[r2SCAN+rVV10] Rh2Ba8N (C2/m): E_above_hull = 57 meV atom⁻¹, cohesive energy = 3.37 eV/atom, Fermi-level density of states = 0.62 per eV per atom, unenhanced Sommerfeld coefficient γ = 15.9 mJ/(mol K²), volumetric mass density = 4.81 g/cm^3
[r²SCAN] HfScLa2As4 (P2/m): E_above_hull = 27 meV atom⁻¹, cohesive energy = 5.30 eV/atom, Fermi-level density of states = 0.24 per eV per atom, unenhanced Sommerfeld coefficient γ = 4.48 mJ/(mol K²), volumetric mass density = 6.83 g/cm^3, energy of formation including the spin-orbit interaction = -1.584 eV/atom
[r2SCAN+rVV10] Ba4Au2Bi5 (P2/m): E_above_hull = 66 meV atom⁻¹, cohesive energy = 3.53 eV/atom, Fermi-level density of states = 0.34 per eV per atom, unenhanced Sommerfeld coefficient γ = 8.8 mJ/(mol K²), volumetric mass density = 8.50 g/cm^3, energy of formation including the spin-orbit interaction = -0.871 eV/atom
[r²SCAN] GaPdMg (P-6m2): E_above_hull = 34 meV atom⁻¹, cohesive energy = 3.44 eV/atom, Fermi-level density of states = 0.26 per eV per atom, unenhanced Sommerfeld coefficient γ = 1.83 mJ/(mol K²), volumetric mass density = 6.78 g/cm^3
[r²SCAN] CoTiB (Pnma): E_above_hull = 77 meV atom⁻¹, cohesive energy = 5.82 eV/atom, Fermi-level density of states = 0.54 per eV per atom, unenhanced Sommerfeld coefficient γ = 3.81 mJ/(mol K²), volumetric mass density = 6.37 g/cm^3
[r²SCAN] W10Si3B3 (Fmm2): E_above_hull = 64 meV atom⁻¹, cohesive energy = 7.20 eV/atom, Fermi-level density of states = 0.51 per eV per atom, unenhanced Sommerfeld coefficient γ = 19.4 mJ/(mol K²), volumetric mass density = 15.51 g/cm^3, energy of formation including the spin-orbit interaction = -0.165 eV/atom
[r²SCAN] CrTi (P63/mmc): E_above_hull = 159 meV atom⁻¹, cohesive energy = 3.93 eV/atom, Fermi-level density of states = 0.40 per eV per atom, unenhanced Sommerfeld coefficient γ = 1.90 mJ/(mol K²), volumetric mass density = 5.48 g/cm^3
[r²SCAN] AuPdZr2 (Pmc21): E_above_hull = 21 meV atom⁻¹, cohesive energy = 5.34 eV/atom, Fermi-level density of states = 0.91 per eV per atom, unenhanced Sommerfeld coefficient γ = 8.60 mJ/(mol K²), volumetric mass density = 10.25 g/cm^3, energy of formation including the spin-orbit interaction = -0.648 eV/atom
[r2SCAN+rVV10] PtBa3As (P21/c): E_above_hull = 43 meV atom⁻¹, cohesive energy = 4.18 eV/atom, Fermi-level density of states = 0.43 per eV per atom, unenhanced Sommerfeld coefficient γ = 5.10 mJ/(mol K²), volumetric mass density = 6.39 g/cm^3, energy of formation including the spin-orbit interaction = -0.979 eV/atom
[r²SCAN] Sn4Zn4Sr3 (Immm): E_above_hull = 46 meV atom⁻¹, cohesive energy = 2.69 eV/atom, Fermi-level density of states = 0.31 per eV per atom, unenhanced Sommerfeld coefficient γ = 8.1 mJ/(mol K²), volumetric mass density = 5.67 g/cm^3, energy of formation including the spin-orbit interaction = -0.475 eV/atom
[r²SCAN] Ga4In2Mg3 (C2/c): E_above_hull = 96 meV atom⁻¹, cohesive energy = 2.42 eV/atom, Fermi-level density of states = 0.35 per eV per atom, unenhanced Sommerfeld coefficient γ = 7.47 mJ/(mol K²), volumetric mass density = 5.28 g/cm^3
[r²SCAN] Al8Rh2Ru (Immm): E_above_hull = 70 meV atom⁻¹, cohesive energy = 4.83 eV/atom, Fermi-level density of states = 0.27 per eV per atom, unenhanced Sommerfeld coefficient γ = 6.9 mJ/(mol K²), volumetric mass density = 5.36 g/cm^3
[r2SCAN+rVV10] AgVTe4 (C2/m): E_above_hull = 82 meV atom⁻¹, cohesive energy = 3.23 eV/atom, Fermi-level density of states = 0.21 per eV per atom, unenhanced Sommerfeld coefficient γ = 3.00 mJ/(mol K²), volumetric mass density = 6.71 g/cm^3, energy of formation including the spin-orbit interaction = -0.208 eV/atom
[r²SCAN] In2Ni4ZrSc (P-6m2): E_above_hull = 41 meV atom⁻¹, cohesive energy = 4.56 eV/atom, Fermi-level density of states = 0.75 per eV per atom, unenhanced Sommerfeld coefficient γ = 14.16 mJ/(mol K²), volumetric mass density = 7.86 g/cm^3
[r²SCAN] CoNiRa2S4 (P4mm): E_above_hull = 29 meV atom⁻¹, cohesive energy = 4.37 eV/atom, Fermi-level density of states = 0.17 per eV per atom, unenhanced Sommerfeld coefficient γ = 3.12 mJ/(mol K²), volumetric mass density = 6.01 g/cm^3, energy of formation including the spin-orbit interaction = -1.316 eV/atom
[r²SCAN] Al5Ni2Hf (I4/mmm): E_above_hull = 13 meV atom⁻¹, cohesive energy = 4.78 eV/atom, Fermi-level density of states = 0.28 per eV per atom, unenhanced Sommerfeld coefficient γ = 5.28 mJ/(mol K²), volumetric mass density = 6.26 g/cm^3, energy of formation including the spin-orbit interaction = -0.578 eV/atom
[r²SCAN] SnCo4Ti (F-43m): E_above_hull = 133 meV atom⁻¹, cohesive energy = 4.59 eV/atom, Fermi-level density of states = 0.91 per eV per atom, unenhanced Sommerfeld coefficient γ = 12.84 mJ/(mol K²), volumetric mass density = 8.48 g/cm^3, energy of formation including the spin-orbit interaction = -0.116 eV/atom
[r²SCAN] NaGe6As6 (C2/m): E_above_hull = 40 meV atom⁻¹, cohesive energy = 3.30 eV/atom, Fermi-level density of states = 0.32 per eV per atom, unenhanced Sommerfeld coefficient γ = 9.9 mJ/(mol K²), volumetric mass density = 4.81 g/cm^3
[r²SCAN] Zn5Ni4Y2 (Fmmm): E_above_hull = 66 meV atom⁻¹, cohesive energy = 3.45 eV/atom, Fermi-level density of states = 0.51 per eV per atom, unenhanced Sommerfeld coefficient γ = 13.3 mJ/(mol K²), volumetric mass density = 7.12 g/cm^3
[r²SCAN] PdNi6Cr2 (C2/m): E_above_hull = 75 meV atom⁻¹, cohesive energy = 4.29 eV/atom, Fermi-level density of states = 1.09 per eV per atom, unenhanced Sommerfeld coefficient γ = 23.13 mJ/(mol K²), volumetric mass density = 9.05 g/cm^3
[r²SCAN] VYSb3 (Pbcm): E_above_hull = 36 meV atom⁻¹, cohesive energy = 3.92 eV/atom, Fermi-level density of states = 0.35 per eV per atom, unenhanced Sommerfeld coefficient γ = 4.10 mJ/(mol K²), volumetric mass density = 6.90 g/cm^3, energy of formation including the spin-orbit interaction = -0.638 eV/atom
[r2SCAN+rVV10] AmBi3S6 (P21/m): E_above_hull = 34 meV atom⁻¹, cohesive energy = 3.69 eV/atom, Fermi-level density of states = 0.28 per eV per atom, unenhanced Sommerfeld coefficient γ = 6.6 mJ/(mol K²), volumetric mass density = 6.97 g/cm^3, energy of formation including the spin-orbit interaction = -0.735 eV/atom
[r²SCAN] RuMg6Te2 (P-62m): E_above_hull = 119 meV atom⁻¹, cohesive energy = 2.74 eV/atom, Fermi-level density of states = 0.19 per eV per atom, unenhanced Sommerfeld coefficient γ = 4.05 mJ/(mol K²), volumetric mass density = 4.10 g/cm^3, energy of formation including the spin-orbit interaction = -0.387 eV/atom
[r2SCAN+U] Magnéli phase V8O15: E_above_hull = 3 meV atom⁻¹, Fermi-level density of states = 0.06 per eV per atom, unenhanced Sommerfeld coefficient γ = 3.2 mJ/(mol K²), volumetric mass density = 4.65 g/cm^3